First-principles data

Crystal & Space group & Theory & Result \\
\hline
orthorhombic Cr₅Ga & Cmmm & r2SCAN & volume 13 Å³ per atom \\
red bronze KMo₃O₉ & C2/m & r2SCAN & formation energy -2.2 eV per atom \\